Computed values

r2SCANh gives LuNi2B2C (I4/mmm) a total spin moment of 0.38 μB per formula unit.
r2SCAN+U predicts that Sr3Co2O6 (C2/c) has a total spin moment of 0.00 μB/formula unit.
LDA predicts that RbCuMnTeS (C222_1) (remark: not the ground state) has a total magnetic moment per formula unit of 5.0 μB.
r2SCAN+rVV10 gives Sr(H2PO2)2 (C2/c) a magnetic moment of 0.00 μB per formula unit.
r2SCAN+rVV10 predicts that Ca4ZnO5 (R-3m) has a magnetic moment per formula unit of 0.00 μB.
r2SCAN+rVV10 gives Ag2SiTe2Se (Cmc2_1) a net magnetic moment of 0.00 μB/formula unit.
r2SCAN+rVV10 gives MgAs4 (P4_12_12) a magnetic moment of 0.00 μB per formula unit.
PBEsol+SOC predicts that MnRhCoAl (F-43m) (remark: other calculations of this phase find no net moment) has a magnetic moment of 4.04 μB/formula unit.
r²SCAN predicts that Ba2B2O5 (P2_1/c) has a net moment per formula unit of 0.00 μB.
r2SCAN+U predicts that NiAu3O6 (C2/c) (remark: the magnetic order is undecided) has a total spin moment of 1.0 μB/formula unit.
r²SCAN gives AgFeCr4Se8 (F-43m) a total spin moment of 7.0 μB/formula unit.
r2SCAN+U gives Li2Mn2(SO4)3 (I-4) a magnetic moment of 0.00 μB/formula unit.
r²SCAN gives Ta2Nb3Mo2 (I4/mmm) a magnetic moment of 0.00 μB per formula unit.
PBEsol+SOC gives Zr2CrMn2Fe (C2/m) (remark: doubtful; another spin order may be lower) a magnetic moment per formula unit of 3.21 μB.
PBEsol gives V4CrCN4 (I4mm) (remark: another spin order may be lower) a net magnetic moment of 1.64 μB per formula unit.
r2SCAN+rVV10 gives CaBi2 (Cmcm) a total magnetic moment of 0.00 μB per formula unit.
r²SCAN gives Sr3Ca3Ga4 (Amm2) a total magnetic moment of 0.32 μB/formula unit.
r2SCAN+rVV10 predicts that Zn3SiAs4 (I-42m) has a magnetic moment of 0.00 μB per formula unit.
r²SCAN gives Cs3Cu2F7 (I4/mmm) a magnetic moment per formula unit of 0.00 μB.
WC predicts that Ti3Mg2 (R-3m) (remark: another spin order may be lower) has a net magnetic moment of 2.01 μB per formula unit.
r²SCAN gives NdNiGe (Pnma) (remark: 4f moments left out) a net moment per formula unit of 0.00 μB.
r²SCAN predicts that In2O3 (Pbcn) has a total spin moment of 0.00 μB per formula unit.
r2SCAN+rVV10 gives Rb2Mg2AsP (P-6m2) a magnetic moment of 0.00 μB per formula unit.
r2SCAN+rVV10 predicts that KZnPdCl6 (C2) has a net magnetic moment of 0.00 μB/formula unit.
r2SCAN+rVV10 gives CsYCdTe3 (Cmcm) a total moment μ_tot of 0.00 μB per formula unit.
HSE12s gives PuB12 (Fm-3m) (remark: other calculations of this phase find no net moment) a net magnetic moment of 4.53 μB/formula unit.
WC predicts that V2Zn5Pt (C222) (remark: another spin order may be lower) has a total spin moment per formula unit of 3.48 μB.
PBEsol gives tetragonal SrRuO3 (I4/mcm) a magnetic moment of 1.80 μB per formula unit.
r2SCAN+rVV10 predicts that K2SrPaSe4 (P2/m) has a total spin moment of 0.00 μB/formula unit.
r²SCAN gives VW4 (I4/mmm) a magnetic moment of 0.00 μB per formula unit.
r²SCAN gives ZnHfO3 (R-3) a total magnetic moment of 0.00 μB/formula unit.
GAM gives Co2Al2SnSi (Imma) (remark: another spin order may be lower) a total moment μ_tot of 0.91 μB per formula unit.